Sn4(C2O4)(PO4)2 (space group P21/c), P 2p core level, reference: CoP, in space group 62 | r²SCAN | E<sub>B</sub> referred to the valence-band maximum (VBM) 131.93 eV | core-level ΔE<sub>b</sub> 2.43 eV | initial-state contribution to the core-level shift 0.00 eV | BE shift due to core-hole screening 2.43 eV
CuAu-type In<sub>0.5</sub>Ga<sub>0.5</sub>P, phosphorus 2p core state, reference: CoP, in space group 62 | r²SCAN | E<sub>B</sub> referred to the valence-band maximum (VBM) 127.83 eV | core-level ΔE<sub>b</sub> -1.67 eV | initial-state contribution to the core-level shift -2.04 eV | BE shift due to core-hole screening 0.37 eV
Zn<sub>2</sub>SnSiAs<sub>4</sub> (space group I-4), tin 3d core state, reference: white tin, in space group 141 | r²SCAN | E<sub>B</sub> referred to the valence-band maximum (VBM) 485.51 eV | core-level ΔE<sub>b</sub> 0.61 eV | initial-state contribution to the core-level shift 0.05 eV | BE shift due to core-hole screening 0.56 eV
hafnium trisulfide (space group P2<sub>1</sub>/m), sulfur 2p3/2 core state | HSE | E<sub>B</sub> referred to the valence-band maximum (VBM) 160.77 eV
molybdenum trioxide (space group Cmcm), molybdenum 3d5/2 core state | HSE | E<sub>B</sub> referred to the valence-band maximum (VBM) 229.17 eV
kawazulite (Bi<sub>2</sub>Te<sub>2</sub>Se), bismuth 4f7/2 core state | HSE | E<sub>B</sub> referred to the valence-band maximum (VBM) 156.15 eV
BaYCuSe<sub>3</sub> (space group Cmcm), selenium 3d5/2 core state | HSE | E<sub>B</sub> referred to the valence-band maximum (VBM) 52.59 eV
AlSb (space group F-43m), Sb 3d core level, reference: antimony, in space group 166 | r²SCAN | E<sub>B</sub> referred to the valence-band maximum (VBM) 527.35 eV | core-level ΔE<sub>b</sub> -0.85 eV | initial-state contribution to the core-level shift -1.41 eV | BE shift due to core-hole screening 0.56 eV